First-principles data

r2SCAN+rVV10 predicts that the orthorhombic Sc₃BiTe₂(105) surface (Immm) has a work function of 3.29 eV.

r²SCAN predicts that rhombohedral Ga₃Co₈Mn₅ (R3̄m) has a μ0M of 0.26 T and a spin polarization ratio at the Fermi level of 15 %.

r2SCAN+U predicts that LiMnVO4 (Cmcm) (at 300 K) has a median mean free path of heat-carrying phonons of 22 nm, a median heat-carrier speed of 3.3 km/s and a median heat-carrier lifetime of 5.8 ps.

HSE06 + spin-orbit coupling gives holes in Bi4Te3S3 (R3m) a thermoelectric power (TEP) at 600 K with doping of 1e+20 per cubic centimetre of 109 uV/K and a thermoelectric power (TEP) at 600 K with doping of 1e+21 per cubic centimetre of 89 uV/K.